Calculated properties

With r2SCANh, we obtain for Dy3Ga5O12 (Ia-3d) a unit cell volume of 1832 Å³ and a number of formula units Z of 8.